NdIr3B2 (P6/mmm)
functional: SCAN
remark: other calculations of this phase find no net moment
total magnetic moment: 3.31 μB per formula unit

VAl$_2$ZnO$_6$ (C2/c)
functional: r2SCAN+U
total magnetic moment: 1.0 μB per formula unit

Pd$_3$EuB (Pm$\bar{3}$m)
functional: HSE
remark: other calculations of this phase find no net moment
total magnetic moment: 7.22 μB per formula unit

DyAgCu4 (F-43m)
functional: OFR2
remark: other calculations of this phase find no net moment
total magnetic moment: 4.76 μB per formula unit